Simulation summary

r²SCAN run on Fe2La3Si7 (Cmmm, no. 65) finished: unit cell volume (Z = 2) = 454.6 Å³, volume per atom = 18.94 Å³
r²SCAN run on Mg5Ba5Li4K6H30 (R-3m, no. 166) finished: unit cell volume (hexagonal axes) = 2122 Å³, number of atoms in the cell = 150
rVV10 run on Ga2Sb4N3P3 (P3m1, no. 156) finished: unit cell volume (12 atoms) = 255.0 Å³
HSE run on AgTaHf (P4/nmm, no. 129) finished: unit cell volume (6 atoms) = 114.3 Å³
GGA-PBEsol run on URb2Br6 (Fm-3m, no. 225) finished: unit cell volume (Z = 4) = 1277 Å³
r²SCAN run on ZnPt2V (I4/mmm, no. 139) finished: unit cell volume (8 atoms) = 115.4 Å³, volume per atom = 14.42 Å³
PET-MAD-S 1.6+D3(BJ) (machine-learned potential) run on CdCa2Sb2 (Cmc21, no. 36) finished: unit cell volume = 576.0 Å³, number of atoms in the cell = 20, volume per atom = 28.80 Å³
GGA-PBEsol run on BiScO2Se (Cmcm, no. 63) finished: unit cell volume (20 atoms) = 332.5 Å³
GGA-PBE run on galena (PbS) (Fm-3m) finished: unit cell volume = 216.9 Å³, number of atoms in the cell = 8, volume per atom = 27.12 Å³
r2SCAN+rVV10 run on Al2Mg2Se5 (P-3m1, no. 164) finished: unit cell volume = 208.3 Å³, number of atoms in the cell = 9
PBE+U run on YCu2Lu (Fm-3m) finished: unit cell volume = 326.5 Å³, number of atoms in the cell = 16, volume per atom = 20.41 Å³
DFT-LDA run on Pd2AgAl (P4/mmm) finished: unit cell volume (4 atoms) = 57.24 Å³